- hexagonal La2ScMg6 (P6/mmm): r2SCAN energy above the hull (EAH) 70 meV/atom, cohesive energy 2.53 eV atom⁻¹, total DOS at the Fermi energy 0.89 per eV per atom, unenhanced Sommerfeld coefficient γ 18.90 mJ/(mol K²), ρ 3.23 g/cm³
- orthorhombic LiNiPa2S5 (Cmc2_1): r2SCAN energy above the hull (EAH) 42 meV/atom, cohesive energy 5.33 eV atom⁻¹, total DOS at the Fermi energy 0.47 per eV per atom, unenhanced Sommerfeld coefficient γ 9.99 mJ/(mol K²), ρ 6.90 g/cm³, formation enthalpy with spin-orbit coupling -1.589 eV atom⁻¹
- V12GaGe3 (Pmmm): r2SCAN energy above the hull (EAH) 14 meV/atom, cohesive energy 4.75 eV atom⁻¹, total DOS at the Fermi energy 1.20 per eV per atom, unenhanced Sommerfeld coefficient γ 45.1 mJ/(mol K²), ρ 7.00 g/cm³
- monoclinic Hf3Zr4Co2 (C2/m): r2SCAN energy above the hull (EAH) 135 meV/atom, cohesive energy 5.76 eV atom⁻¹, total DOS at the Fermi energy 0.94 per eV per atom, unenhanced Sommerfeld coefficient γ 19.89 mJ/(mol K²), ρ 9.14 g/cm³, formation enthalpy with spin-orbit coupling -0.065 eV atom⁻¹